Computed values

Crystal  Space group  Functional  DOS at EF [per eV per atom]
ScPdAuSn  F-43m  r²SCAN  0.37
LaPt₉Y₂  R-3m  r²SCAN  0.76
Ga₃Ni₂Sr₃  Cmcm  r²SCAN  0.51
Hf2MoRu5B2  P4/mbm  r²SCAN  0.22
Ba2NiOsO6  Fm-3m  r2SCAN+U  0.60
Dy₂Rh₃Si₅  C2/c  r²SCAN  0.37
CeSb₃V  Pbcm  r2SCAN+rVV10  0.51
Sr2Pt2Au  Immm  r²SCAN  0.32
AgHg₂Pd₃  Cmmm  r²SCAN  0.23
AgTaZr₂  Pmmm  r²SCAN  0.80
Au₂PtSc₈  C2/m  r²SCAN  0.35
CHf₂  R-3m  r²SCAN  0.65
Sr2Rh4AuSn3  P-4m2  r²SCAN  0.41
Mg₅Ti  Pmma  r²SCAN  0.36
LaPtYZn  Amm2  r²SCAN  0.88
BaCa₂MgZn₄  R-3m  r²SCAN  0.82
Ca2RhSi2  C2/m  r²SCAN  0.38
HfRhZnZr  P4mm  r²SCAN  0.57
BaSc2Pt2  I4/mmm  r²SCAN  0.72
As₂RhY₂  P6₃/mmc  r²SCAN  0.56
CePtZn  Pnma  r²SCAN  1.42
AlCa₂Zn₅  Cmcm  r²SCAN  0.50
Pd₂RhRu  R3m  r²SCAN  1.45
S₅SbSnSr₂  Cmc2₁  r2SCAN+rVV10  0.20